{"formula": "Ag3AlGa2O6", "sg": "C2/m", "case": "+2% uniaxial strain along [001]", "xc": "DFT (r2SCAN)", "lowest optical phonon frequency at Γ (imaginary shown as negative) [1/cm]": 82.84, "⟨ε∞⟩": 5.493, "long-wavelength refractive index n∞ averaged over polarisation directions": 2.344}
{"formula": "NbCo₄Al", "sg": "F-43m, no. 216", "case": "-0.75% uniaxial strain along [001]", "xc": "DFT (r2SCAN)", "lowest optical phonon frequency at Γ (imaginary shown as negative) [1/cm]": 25.05}
{"formula": "TaZnGaMg", "sg": "I-4m2, no. 119", "xc": "MACE-MPA-0 (machine-learned potential)", "lowest optical phonon frequency at Γ (imaginary shown as negative) [1/cm]": 113.3}
{"formula": "Cu₂Ga₂STe₃", "sg": "C2, no. 5", "case": "+1% biaxial strain in the (001) plane", "xc": "DFT (PBEsol)", "lowest optical phonon frequency at Γ (imaginary shown as negative) [1/cm]": 60.51}
{"formula": "YV2Ge2", "sg": "I4/mmm", "xc": "SevenNet-0 (machine-learned potential)", "lowest optical phonon frequency at Γ (imaginary shown as negative) [1/cm]": 71.84}
{"formula": "NaGaAs", "sg": "C2/m", "case": "-3% biaxial strain in the (001) plane, other dimensions held", "xc": "B3LYP", "lowest optical phonon frequency at Γ (imaginary shown as negative) [1/cm]": 81.50}
{"formula": "TiNbC₂", "sg": "P-6m2, no. 187", "xc": "DFT-LDA", "lowest optical phonon frequency at Γ (imaginary shown as negative) [1/cm]": 287.9}
{"formula": "VRh₃", "sg": "Pm-3m, no. 221", "case": "+1.2% uniaxial strain along [001]", "xc": "DFT-LDA", "lowest optical phonon frequency at Γ (imaginary shown as negative) [1/cm]": 134.5}
{"formula": "IrNi₅", "sg": "Cmmm, no. 65", "case": "-2.25% biaxial strain in the (010) plane", "xc": "DFT (PBEsol)", "lowest optical phonon frequency at Γ (imaginary shown as negative) [1/cm]": 152.2}
{"formula": "Zn₅S₂Se₂Te", "sg": "R3m, no. 160", "xc": "DFT (r2SCAN)", "lowest optical phonon frequency at Γ (imaginary shown as negative) [1/cm]": 36.30, "isotropic average of the lattice thermal conductivity tensor at room temperature [W/(m·K)]": 9.465, "κL (⊥ c, 300 K) [W/(m·K)]": 10.87, "Tr(κL)/3 at room temperature with zero isotopic mass variance [W/(m·K)]": 9.844}
{"formula": "B4N3P", "sg": "P3m1", "xc": "PET-OMat-S (machine-learned potential)", "lowest optical phonon frequency at Γ (imaginary shown as negative) [1/cm]": 215.2}
{"formula": "ZrRuPdGa", "sg": "F-43m, no. 216", "xc": "PET-OMat-S (machine-learned potential)", "lowest optical phonon frequency at Γ (imaginary shown as negative) [1/cm]": 128.9}